DFT results

- Cu3Ge3Si5As9 (space group Pmm2, no. 25): r2SCAN cell volume 421.4 Å³, number of formula units Z 1
- Cu3Al5 (space group Pm, no. 6): EAM (force field) cell volume (8 atoms) 120.4 Å³
- hexagonal cadmium telluride: PBEsol cell volume 137.5 Å³, number of formula units Z 2, volume per atom 34.37 Å³
- InB3N3P (space group Amm2, no. 38): SCAN cell volume (16 atoms) 230.5 Å³, volume per atom 14.41 Å³
- FeCo8Se8 (space group Fm-3m, no. 225): PBEsol cell volume 1038 Å³, number of formula units Z 4, volume per atom 15.27 Å³
- Cu8Al (space group I4/mmm): GFN1-xTB (tight binding) cell volume (Z = 2) 260.6 Å³
- Sr5TeS4 (space group I4/mmm): r2SCAN cell volume (20 atoms) 595.0 Å³
- Nb2V2O7F5 (space group P1, no. 1): r2SCAN+rVV10 cell volume (Z = 1) 211.2 Å³, volume per atom 13.20 Å³